Crystal  Symmetry  Functional  Result
Ti2N  R-3m  OFR2  unit cell volume (hexagonal axes) 110.9 Å³; number of atoms in the cell 9
tetragonal ordered FeS0.5Te0.125Se0.375  I4mm, tetragonal  rev-vdW-DF2  volume of the unit cell 559.5 Å³; number of atoms in the cell 32; volume per atom 17.48 Å³
rhombohedral Li2TaPO6  R-3, rhombohedral  PET-OMAD-S (machine-learned potential)  unit cell volume (hexagonal axes, Z = 3) 267.9 Å³
trigonal BaTi2Se5  P-3m1, trigonal  r²SCAN  unit cell volume 800.6 Å³; number of atoms in the cell 32